r²SCAN+U run on MnAlF7 (P21/c) finished: G = 24 GPa, Young's modulus (Y) = 55 GPa
r²SCAN+U+rVV10 run on K3VBr6 (R-3c), at T = 300 K finished: κ_lat = 0.54 W/mK, lattice thermal conductivity κ_l in the absence of isotopic disorder = 0.54 W/mK, κ_L at 100 nm grain size = 0.46 W/mK, lattice heat diffusivity = 0.43 mm²/s, C_V per unit volume = 1.26 MJ/(m³ K), heat-capacity-weighted anharmonic linewidth (% of frequency) = 7.3
r2SCAN meta-GGA run on BaCu3Se3 (Pm-3n) finished: mean atomic volume = 22 Å³ per atom
r2SCAN meta-GGA run on Ba2TlPCl2 (P-6m2) (remark: without LO-TO splitting) finished: highest optical phonon frequency at Γ = 250 1/cm
r2SCAN meta-GGA run on KPtIO6 (P312) finished: mean on-site force constant Φ_ii of K = 39 N/m, mean on-site force constant Φ_ii of Pt = 714 N/m, mean on-site force constant Φ_ii of I = 776 N/m, mean on-site force constant Φ_ii of O = 239 N/m
r²SCAN shifted to the HSE06 gap run on AgBi3O4Cl2 (Amm2) finished: zero-frequency electronic refractive index = 2.22, ε_inf = 4.93, index of refraction at 589 nm = 2.30, static electronic birefringence = 0.100, Δn at 589 nm = 0.110, reciprocal dispersive power = 22
PET-MAD-S 1.6 (machine-learned potential) run on BeZn3Te3S (R3m) finished: K_0 = 55 GPa
DFT (PBEsol) run on Hf2Nb2CN3 (P-3m1) (remark: without LO-TO splitting) finished: highest optical phonon frequency at Γ = 715 1/cm
Boltzmann equation in r²SCAN run on 1:2 ordered perovskite barium zinc tantalum oxide finished: fraction of the phonon thermal conductivity carried by interband tunneling at room temperature (r2SCAN BTE) = 9.97 %, max-to-min anisotropy ratio of the phonon thermal conductivity at room temperature from r²SCAN BTE calculations = 1.21, smallest eigenvalue of the κ_L tensor at room temperature (r2SCAN-BTE) = 4.16 W/mK, r2SCAN BTE mode-averaged phonon linewidth normalized by frequency at room temperature = 1.91 %, r2SCAN direction-averaged lattice thermal conductivity κ_L at room temperature = 4.74 W/mK [experimental value: thermal conductivity 3.9 W/(m K) (complex perovskite, ceramic)]
r²SCAN+rVV10 run on PaOAt2 (R3m) finished: saturation magnetization = 0.10 T
r2SCAN meta-GGA run on phi-AgIn2 finished: maximum ρλ over the transport axes = 10.1 ×10⁻¹⁶ Ω m²
r2SCAN meta-GGA run on MgAl2(PO4)2(OH)2·8H2O (P-1) finished: elastic constant C45 = -1.7 GPa, elastic constant C46 = 1.9 GPa, elastic constant C56 = -1.0 GPa